DFT results

| Crystal | Space group | Method | Remark | Result | measured |
|---|---|---|---|---|---|
| Bi2MnIrO8 | Cmmm | DFT-HSE06 | - | sizes of the largest moments within atomic spheres (Mn) 3.49 μB; sizes of the largest moments within atomic spheres (Ir) 0.61 μB; sizes of the largest moments within atomic spheres (O) 0.14 μB | - |
| monoclinic PbNa2KF8 | P2/m, no. 10 | DFT-HSE06 | - | sizes of the largest moments within atomic spheres (F) 0.48 μB | - |
| trigonal NiBa3Ge2O8 | P-3m1, no. 164 | DFT-HSE06 | - | sizes of the largest moments within atomic spheres (Ni) 1.76 μB | - |
| tetragonal Mn2Gd2BaO7 | P42/mnm, no. 136 | DFT-HSE06 | - | sizes of the largest moments within atomic spheres (Gd) 6.84 μB; sizes of the largest moments within atomic spheres (Mn) 3.51 μB | - |
| trigonal PtFe2Sr3O9 | P-3m1, no. 164 | DFT-HSE06 | - | sizes of the largest moments within atomic spheres (Fe) 3.69 μB; sizes of the largest moments within atomic spheres (Pt) 0.37 μB; sizes of the largest moments within atomic spheres (O) 0.15 μB | - |
| monoclinic NbMnSr2O6 | C2/c, no. 15 | DFT-HSE06 | - | sizes of the largest moments within atomic spheres (Mn) 3.33 μB | - |
| monoclinic MnNaF4 | P21/c, no. 14 | DFT-HSE06 | - | sizes of the largest moments within atomic spheres (Mn) 3.28 μB | ordered moment 3.52 μB (for Mn, neutron diffraction) |
| rhombohedral Ni2Fe3SbP6O24 | R3, no. 146 | DFT-HSE06 | - | sizes of the largest moments within atomic spheres (Fe) 4.07 μB; sizes of the largest moments within atomic spheres (Ni) 1.77 μB | - |
| CaWF5 | C2/c | DFT-HSE06 | - | sizes of the largest moments within atomic spheres (W) 1.45 μB | - |
| Ni2RhSe4 | Imma | DFT-HSE06 | - | sizes of the largest moments within atomic spheres (Ni) 1.10 μB | - |
| tetragonal VSe2O6 | P4cc, no. 103 | DFT-HSE06 | - | sizes of the largest moments within atomic spheres (V) 0.72 μB; sizes of the largest moments within atomic spheres (O) 0.11 μB | - |
| BaNd2NiO5 | Immm | DFT-HSE06 | 4f moments left out | sizes of the largest moments within atomic spheres (Ni) 1.64 μB | - |
| FePtSbO6 | P-31c | DFT-HSE06 | - | sizes of the largest moments within atomic spheres (Fe) 4.12 μB | - |
| monoclinic MoCuRbBr6 | C2, no. 5 | DFT-HSE06 | - | sizes of the largest moments within atomic spheres (Mo) 2.19 μB; sizes of the largest moments within atomic spheres (Cu) 0.58 μB | - |
| monoclinic CrAg3F7 | Cm, no. 8 | DFT-HSE06 | - | sizes of the largest moments within atomic spheres (Cr) 2.40 μB; sizes of the largest moments within atomic spheres (Ag) 0.30 μB; sizes of the largest moments within atomic spheres (F) 0.22 μB | - |
| rhombohedral MnNa3K3Br8 | R-3m, no. 166 | DFT-HSE06 | - | sizes of the largest moments within atomic spheres (Mn) 4.60 μB | - |